First-principles data

[r2SCAN] Li2As (Pnma): average volume per atom = 15.8 Å³/atom
[r2SCAN+U] Fe₂Mo₂O₁₀H₃ (P-1): average volume per atom = 12.2 Å³/atom
[r2SCAN] Zn₂(NH₂)P (Cm): average volume per atom = 13.3 Å³/atom
[r2SCAN] YbBiO4 (P2/c): average volume per atom = 12.7 Å³/atom